At the PET-MAD-S 1.6 (machine-learned potential) level, strontium titanate (SrTiO3) in Amm2, No. 38 shows a conventional cell volume of 119.4 Å³, a number of atoms in the cell of 10 and a volume per atom of 11.94 Å³.
According to PET-OMAD-S (machine-learned potential), W4Al3 in I4/mmm, No. 139 has a unit-cell volume of 213.1 Å³ and a number of formula units Z of 2.
At the vdW-DF2 level, BaMgAuGa2 in Imm2, No. 44 shows a volume of the conventional unit cell (Z = 2) of 268.8 Å³.
At the vdW-DF2 level, Ti2GaN in P63/mmc shows a unit-cell volume (Z = 2) of 111.1 Å³.